Simulation summary

Task: estimate the r2SCAN result for ZnMn₂As₂ [P2/m, no. 10].
Answer: magnetic moment 0.00 μB per formula unit

Task: estimate the mBEEF result for V₃TaTi₂C₄ [P3̄m1, no. 164] (remark: another spin order may be lower).
Answer: total magnetic moment 2.58 μB per formula unit

Task: estimate the HSE06 result for Ga3Al5O12 [R3].
Answer: magnetic moment 0.00 μB/formula unit

Task: estimate the r2SCAN+U+rVV10 result for NiLi₂O₂ [R3̄m, no. 166] (remark: the magnetic order is undecided).
Answer: magnetic moment 0.4 μB/formula unit

Q: What does r2SCAN+rVV10 give for Ba2OSe [P3121]?
A: The total magnetic moment is 0.00 μB per formula unit.

Task: estimate the r2SCAN result for TbP5O14 [P21/c] (remark: 4f moments left out).
Answer: magnetic moment 0.00 μB per formula unit

Q: What does r2SCAN give for Fe₂Sc₆Si [Immm, no. 71]?
A: The magnetic moment is 1.68 μB per formula unit.

Task: estimate the rev-vdW-DF2 result for Pd₂SiSe₄ [I4/m, no. 87].
Answer: net moment per formula unit 0.00 μB

Task: estimate the MN12-SX result for AlCoIrNb [F4̄3m, no. 216].
Answer: total magnetic moment per formula unit 2.0 μB

Q: What does PBEsol+U give for Bi₂NiSiO₆ [R3, no. 146] (remark: doubtful; another spin order may be lower)?
A: The magnetic moment is 2.0 μB/formula unit.

Task: estimate the r2SCAN result for TaRhHg₂O₆ [R3, no. 146].
Answer: magnetic moment per formula unit 0.00 μB

Q: What does r2SCAN give for Zr₂ZnN₂Se₂ [R3m, no. 160]?
A: The magnetic moment per formula unit is 0.00 μB.